Calculated properties

When Sr4Ag3Au (Pmm2) is calculated with DFT (r2SCAN) (remark: metallic, and in good metals electrons carry most of the heat), the bulk/shear modulus ratio is 2.09, the P-wave velocity VP is 3.04 km s⁻¹, the transverse wave speed cT is 1.64 km s⁻¹, the vm is 1.83 km s⁻¹, the ΘD is 174 K and the glass limit of κ_lat is 0.36 W/(m K).

When SnNiSe (Pca2_1, orthorhombic) is calculated with DFT (r2SCAN) (remark: metallic, and in good metals electrons carry most of the heat), the bulk/shear modulus ratio is 1.74, the P-wave velocity VP is 4.78 km s⁻¹, the transverse wave speed cT is 2.73 km s⁻¹, the vm is 3.03 km s⁻¹, the ΘD is 341 K and the glass limit of κ_lat is 0.81 W/(m K).

When CrAlBi2O6 (R3, rhombohedral) is calculated with r²SCAN+U, the bulk/shear modulus ratio is 1.81, the P-wave velocity VP is 5.29 km s⁻¹, the transverse wave speed cT is 2.98 km s⁻¹, the vm is 3.32 km s⁻¹, the ΘD is 437 K and the glass limit of κ_lat is 1.2 W/(m K).

We ran DFT (r2SCAN) on Sc4Mg5Zr (P4/mmm) (remark: metallic, and in good metals electrons carry most of the heat) and found that its bulk/shear modulus ratio is 1.81, its P-wave velocity VP is 5.84 km s⁻¹, its transverse wave speed cT is 3.29 km s⁻¹, its vm is 3.66 km s⁻¹, its ΘD is 384 K and its glass limit of κ_lat is 0.86 W/(m K).

When Pd2NdGe (Pnma, orthorhombic) is calculated with DFT (r2SCAN) (remark: metallic, and in good metals electrons carry most of the heat), the bulk/shear modulus ratio is 3.14, the P-wave velocity VP is 4.24 km s⁻¹, the transverse wave speed cT is 2.01 km s⁻¹, the vm is 2.26 km s⁻¹, the ΘD is 251 K and the glass limit of κ_lat is 0.64 W/(m K).

When BaU2O7 (I41/amd) is calculated with DFT (r2SCAN), the bulk/shear modulus ratio is 1.93, the P-wave velocity VP is 4.16 km s⁻¹, the transverse wave speed cT is 2.30 km s⁻¹, the vm is 2.56 km s⁻¹, the ΘD is 307 K and the glass limit of κ_lat is 0.79 W/(m K).

We ran DFT (r2SCAN) on Sn2La (Cmcm, orthorhombic) (remark: metallic, and in good metals electrons carry most of the heat) and found that its bulk/shear modulus ratio is 1.95, its P-wave velocity VP is 3.51 km s⁻¹, its transverse wave speed cT is 1.94 km s⁻¹, its vm is 2.16 km s⁻¹, its ΘD is 206 K and its glass limit of κ_lat is 0.42 W/(m K).

We ran r²SCAN+rVV10 on Bi4PtIr (P2/m, monoclinic) (remark: metallic, and in good metals electrons carry most of the heat) and found that its bulk/shear modulus ratio is 3.94, its P-wave velocity VP is 2.55 km s⁻¹, its transverse wave speed cT is 1.11 km s⁻¹, its vm is 1.25 km s⁻¹, its ΘD is 126 K and its glass limit of κ_lat is 0.30 W/(m K).

When Sc2H3P3O9 (P6_3/m, hexagonal) is calculated with DFT (r2SCAN), the bulk/shear modulus ratio is 1.37, the P-wave velocity VP is 4.08 km s⁻¹, the transverse wave speed cT is 2.48 km s⁻¹, the vm is 2.74 km s⁻¹, the ΘD is 340 K and the glass limit of κ_lat is 0.87 W/(m K).

We ran r²SCAN+rVV10 on Rb4Au2BiSb (Amm2) and found that its bulk/shear modulus ratio is 2.70, its P-wave velocity VP is 2.11 km s⁻¹, its transverse wave speed cT is 1.05 km s⁻¹, its vm is 1.18 km s⁻¹, its ΘD is 105 K and its glass limit of κ_lat is 0.21 W/(m K).

When Cr4GaCoS8 (F-43m, cubic) is calculated with DFT (r2SCAN), the bulk/shear modulus ratio is 2.15, the P-wave velocity VP is 6.20 km s⁻¹, the transverse wave speed cT is 3.32 km s⁻¹, the vm is 3.71 km s⁻¹, the ΘD is 425 K and the glass limit of κ_lat is 1.1 W/(m K).

We ran r²SCAN+rVV10 on O2RhF6 (P-1, triclinic) (remark: metallic, and in good metals electrons carry most of the heat) and found that its bulk/shear modulus ratio is 1.80, its P-wave velocity VP is 2.79 km s⁻¹, its transverse wave speed cT is 1.58 km s⁻¹, its vm is 1.75 km s⁻¹, its ΘD is 220 K and its glass limit of κ_lat is 0.59 W/(m K).

We ran r²SCAN+rVV10 on Nb2Se9 (P-1, triclinic) and found that its bulk/shear modulus ratio is 1.81, its P-wave velocity VP is 2.68 km s⁻¹, its transverse wave speed cT is 1.51 km s⁻¹, its vm is 1.68 km s⁻¹, its ΘD is 169 K and its glass limit of κ_lat is 0.36 W/(m K).

We ran DFT (r2SCAN) on Ho2O2(SO4) (holmium oxysulfate) (C2/c, monoclinic) and found that its bulk/shear modulus ratio is 2.52, its P-wave velocity VP is 5.40 km s⁻¹, its transverse wave speed cT is 2.75 km s⁻¹, its vm is 3.08 km s⁻¹, its ΘD is 406 K and its glass limit of κ_lat is 1.2 W/(m K).

We ran DFT (r2SCAN) on La3Pt2Si4 (C2/m) (remark: metallic, and in good metals electrons carry most of the heat) and found that its bulk/shear modulus ratio is 2.00, its P-wave velocity VP is 4.73 km s⁻¹, its transverse wave speed cT is 2.59 km s⁻¹, its vm is 2.89 km s⁻¹, its ΘD is 306 K and its glass limit of κ_lat is 0.70 W/(m K).

We ran r²SCAN+rVV10 on C22H28Cl6O9 (R3m, rhombohedral) and found that its bulk/shear modulus ratio is 2.81, its P-wave velocity VP is 3.63 km s⁻¹, its transverse wave speed cT is 1.78 km s⁻¹, its vm is 2.00 km s⁻¹, its ΘD is 275 K and its glass limit of κ_lat is 0.85 W/(m K).